First-principles data

Within DFT-HSE06, LaRhGa$_4$Si$_2$ [P4/mmm, no. 123] is found to have a unit cell volume (Z = 1) of 146.2 Å³.

Within r2SCAN+rVV10, Rb2AuInI6 [P1] is found to have a cell volume of 440.4 Å³ and a number of formula units Z of 1.

ZrIrGe [Pnma, no. 62] was studied in DFT-r2SCAN, where its volume of the conventional unit cell equals 201.2 Å³ and its number of atoms in the cell equals 12.

Within PBE+D3(BJ), antifluorite Rb$_2$Se [Fm$\bar{3}$m, no. 225] is found to have a unit cell volume (Z = 4) of 518.1 Å³ and a volume per atom of 43.17 Å³.

Mg$_2$MoAs$_2$F [P$\bar{6}$m2, no. 187] was studied in PET-MAD-S 1.6 (machine-learned potential), where its cell volume equals 112.7 Å³, its number of formula units Z equals 1 and its volume per atom equals 18.78 Å³.

Within PW91, Ba2CuS3 [P-6] is found to have a volume of the conventional unit cell of 211.6 Å³ and a number of atoms in the cell of 6.

C [R$\bar{3}$m, no. 166] was studied in DFT (LDA), where its volume of the conventional unit cell (hexagonal axes) equals 107.6 Å³ and its number of atoms in the cell equals 12.

Within DFT-r2SCAN, CoRh$_2$ [R$\bar{3}$m, no. 166] is found to have a cell volume V (hexagonal axes) of 232.6 Å³ and a number of formula units Z of 6.

Hg5S3Te2 [R3m] was studied in PET-OMAD-S (machine-learned potential), where its unit cell volume (hexagonal axes, 30 atoms) equals 864.7 Å³.

Within DFT-PBE, beta-Mg$_2$Si is found to have a unit cell volume (12 atoms) of 261.6 Å³.

Ga$_6$PAs$_4$Sb [P3m1, no. 156] was studied in rSCAN, where its unit-cell volume equals 281.1 Å³ and its number of formula units Z equals 1.

Ba$_4$SnGe$_3$O$_{12}$ [P1, no. 1] was studied in DFT-HSE06, where its unit-cell volume (20 atoms) equals 349.8 Å³.

Within DFT-r2SCAN, TaNbW$_2$C$_2$N$_2$ [Pmm2, no. 25] is found to have a cell volume of 85.30 Å³ and a number of formula units Z of 1.

Within PW91, Cd$_4$TeSe$_2$S [P$\bar{4}$2m, no. 111] is found to have a cell volume (8 atoms) of 244.9 Å³.

BaHgCu$_2$P$_2$ [P$\bar{3}$m1, no. 164] was studied in DFT-PBEsol, where its unit cell volume equals 113.7 Å³ and its number of formula units Z equals 1.

W [Fm$\bar{3}$m, no. 225] was studied in DFT-r2SCAN, where its unit cell volume equals 65.03 Å³ and its number of atoms in the cell equals 4.

SbSeI [Pnma, no. 62] was studied in r2SCAN+D4, where its conventional cell volume (12 atoms) equals 390.1 Å³.

β-CdC$_2$O$_4$ was studied in DFT-r2SCAN, where its unit-cell volume (14 atoms) equals 165.1 Å³ and its volume per atom equals 11.79 Å³.

BiInO2 [R-3m] was studied in r2SCAN+rVV10, where its cell volume V (hexagonal axes) equals 199.4 Å³ and its number of atoms in the cell equals 12.

Sc$_3$CdGa$_2$ [P4/mmm, no. 123] was studied in HSEsol, where its unit-cell volume equals 114.9 Å³ and its number of formula units Z equals 1.

Within rev-vdW-DF2, 2H-WTe$_2$ [P6$_3$/mmc, no. 194] is found to have a cell volume of 152.8 Å³ and a number of formula units Z of 2.

ZrMoGeS$_6$ [P3m1, no. 156] was studied in r2SCAN+rVV10, where its cell volume (9 atoms) equals 179.4 Å³.

ScZrF$_6$ [Fm$\bar{3}$m, no. 225] was studied in SevenNet-0 (machine-learned potential), where its unit cell volume (Z = 4) equals 592.8 Å³.

Within MACE-MPA-0 (machine-learned potential), TaIrGe [P$\bar{6}$m2, no. 187] is found to have a unit cell volume of 46.46 Å³ and a number of atoms in the cell of 3.